Computed values

Crystal & Space group & Functional & Remark & Result \\
\hline
orthorhombic ClSY & Pmmn, No. 59 & LDA & - & unit cell volume (Z = 2) 146.5 Å³ \\
tetragonal MnNb5Rh4 & P4/mmm, No. 123 & r2SCAN & - & unit-cell volume (10 atoms) 154.1 Å³ \\
triclinic Cl2Mo & P-1, No. 2 & r2SCAN+U+rVV10 & - & volume of the conventional unit cell (3 atoms) 76.80 Å³ \\
tetragonal Al5Cu & P4/mmm, No. 123 & PET-MAD-S 1.6 (machine-learned potential) & - & unit cell volume (Z = 1) 89.80 Å³ \\
orthorhombic CsF4KSn & Pnma, No. 62 & r2SCAN & - & volume of the conventional unit cell (28 atoms) 607.6 Å³; volume per atom 21.70 Å³ \\
monoclinic AlSi3W2 & C2, No. 5 & r2SCAN & - & volume of the unit cell 493.6 Å³; number of atoms in the cell 36; volume per atom 13.71 Å³ \\
Zr3Co2Zn & P4/mmm & r2SCAN & - & unit cell volume (6 atoms) 103.0 Å³ \\
CoPdNi2 & P4/mmm & LDA & - & cell volume 44.82 Å³; number of atoms in the cell 4 \\
CaSb2 & P21/m & r2SCAN+rVV10 & - & volume of the unit cell 170.8 Å³; number of atoms in the cell 6; volume per atom 28.46 Å³ \\
monoclinic Mo2NiO7 & C2/c, No. 15 & r2SCAN & - & unit-cell volume (Z = 4) 450.8 Å³ \\
MnNi5Ga6 & Immm & HSE06 & not the ground state; doubtful: it relaxed to a cell whose proportions differ from the given one's by over 8% & unit cell volume (Z = 2) 302.1 Å³ \\
trigonal BrI2K3 & P-3m1, No. 164 & r2SCAN & - & volume of the unit cell 249.7 Å³; number of formula units Z 1; volume per atom 41.61 Å³ \\
orthorhombic FrI3Zn & Cmc2_1, No. 36 & PET-MAD-S 1.6 (machine-learned potential) & doubtful: it relaxed to a cell whose proportions differ from the given one's by over 8% & cell volume 895.5 Å³; number of atoms in the cell 20 \\
CuAu-ordered Ga2PAs & P-4m2 & rMS-RPBEl & - & unit cell volume 87.86 Å³; number of atoms in the cell 4 \\
cubic AsCu3S4 & P-43m, No. 215 & r2SCAN & - & unit cell volume 145.3 Å³; number of atoms in the cell 8 \\
monoclinic CaCoO6Te & C2, No. 5 & r2SCAN+U & - & cell volume 220.0 Å³; number of formula units Z 2 \\
monoclinic LaO4Sb & C2/c, No. 15 & PBEsol & - & cell volume V 331.2 Å³; number of formula units Z 4 \\
NiAs-type MgS & - & HSE06 & - & unit cell volume 70.19 Å³; number of formula units Z 2 \\
tetragonal InIrPdSc & I-4m2, No. 119 & r2SCAN & - & volume of the conventional unit cell (8 atoms) 135.5 Å³ \\
As4O3S3 & C2 & MACE-MPA-0+D3(BJ) (machine-learned potential) & - & cell volume (20 atoms) 411.5 Å³; volume per atom 20.58 Å³ \\
monoclinic Ba2CaO5Sr2 & Cm, No. 8 & r2SCAN+D3(BJ) & - & unit-cell volume 358.8 Å³; number of formula units Z 2 \\
tetragonal AlZr4 & I4/m, No. 87 & r2SCAN & - & unit cell volume (Z = 2) 216.8 Å³ \\
monoclinic Cu2MgTe3 & P2_1/m, No. 11 & r2SCAN+rVV10 & - & conventional cell volume (Z = 2) 296.5 Å³ \\
orthorhombic BaO3PdSr & Fddd, No. 70 & r2SCAN+rVV10 & - & unit cell volume (96 atoms) 1548 Å³; volume per atom 16.12 Å³ \\